{"compound": "Ag2Ti2VO6(PO4)", "space_group": "P21", "method": "r2SCAN+rVV10", "conventional cell volume (Z = 2) [Å³]": 384.3, "volume per atom [Å³]": 12.01}